Computed values

Calculations on the niobium vanadium antimonide NbVSb4 in Cm with r2SCAN yield a bulk modulus of 84.6 GPa.
Calculations on In6AsO12 in R-3 with r2SCAN yield a bulk modulus of 131 GPa.